Calculated properties

Ni7Si (space group P4/mmm) was studied in r²SCAN, where its unit cell volume (16 atoms) equals 167.7 Å³.
Within GGA-PBE, InGaSbAs (space group R3m) is found to have a unit cell volume (hexagonal axes) of 360.8 Å³, a number of formula units Z of 3 and a volume per atom of 30.07 Å³.
BeCu2SiSe4 (space group Pmm2) was studied in GGA-PBEsol (remark: doubtful: it relaxed to a cell whose proportions differ from the given one's by over 8%), where its unit cell volume equals 156.6 Å³ and its number of atoms in the cell equals 8.
Within MS-B86bl, LiCaAs (space group P4/nmm) is found to have a unit cell volume of 175.2 Å³ and a number of formula units Z of 2.
Within MACE-MPA-0 (machine-learned potential), hR3-CaSi₂ is found to have a unit cell volume (hexagonal axes) of 197.9 Å³ and a number of formula units Z of 3.
chalcopyrite CuAlS₂ (space group I4̄2d) was studied in revM06, where its unit cell volume (16 atoms) equals 300.8 Å³.
SrCd2O3 (space group Cmmm) was studied in vdW-DF3-opt1, where its unit cell volume equals 191.8 Å³ and its number of atoms in the cell equals 12.
Mg₂CdZnO₄ (space group I4̄2m) was studied in GGA-PBEsol, where its unit cell volume equals 204.6 Å³, its number of formula units Z equals 2 and its volume per atom equals 12.79 Å³.
Ag₂ClF₂ (space group Fddd) was studied in GGA-PBEsol, where its unit cell volume (40 atoms) equals 658.1 Å³.
Within r2SCAN+rVV10, Sr₂Ge₂Bi (space group P4/mbm) is found to have a unit cell volume of 284.3 Å³, a number of atoms in the cell of 10 and a volume per atom of 28.43 Å³.
Within GGA-PBEsol, WMo3N4 (space group P-6m2) is found to have a unit cell volume of 78.91 Å³ and a number of formula units Z of 1.
CdHgSSe (space group Pmm2) was studied in vdW-DF-cx, where its unit cell volume equals 107.0 Å³ and its number of formula units Z equals 1.
Within r2SCAN+rVV10, LuOF (space group P4/nmm) is found to have a unit cell volume of 76.86 Å³ and a number of formula units Z of 2.
Within r²SCAN, Fe₂Ga₃Al₅ (space group R3̄m) is found to have a unit cell volume (hexagonal axes, 30 atoms) of 515.1 Å³ and a volume per atom of 17.17 Å³.
Within r2SCAN+rVV10, Zr₃Ru₃Ge₂Si (space group P6̄2m) is found to have a unit cell volume (9 atoms) of 145.1 Å³.
Cs₂MgSnS₄ (space group I4̄) was studied in r2SCAN+rVV10, where its unit cell volume equals 496.5 Å³, its number of atoms in the cell equals 16 and its volume per atom equals 31.03 Å³.
Within GGA-PBE, NbZrO4 (space group P-4m2) is found to have a unit cell volume (6 atoms) of 67.43 Å³.
Within r²SCAN, NiTi₄V₇O₂₈ (space group R3) is found to have a unit cell volume (hexagonal axes) of 1900 Å³, a number of atoms in the cell of 120 and a volume per atom of 15.83 Å³.
Within GGA-PBEsol, RuPdNi₂Si₈ (space group P4/mmm) is found to have a unit cell volume of 169.0 Å³, a number of atoms in the cell of 12 and a volume per atom of 14.08 Å³.
Pb₂SnGeTe₄ (space group Cm) was studied in HSE, where its unit cell volume equals 521.1 Å³ and its number of formula units Z equals 2.
Within HSE, Pd₃Ag₃Sn₂ (space group P6̄m2) is found to have a unit cell volume (Z = 1) of 138.4 Å³.
Au₃O₂(CO₃) (space group C2/m) was studied in r2SCAN+rVV10, where its unit cell volume (36 atoms) equals 513.7 Å³.
InGaAlP₃ (space group P3m1) was studied in optB88-vdW, where its unit cell volume (Z = 2) equals 277.5 Å³.
Within HSE06+D3, Sc₂TeO₆ (space group P321) is found to have a unit cell volume (Z = 3) of 311.6 Å³.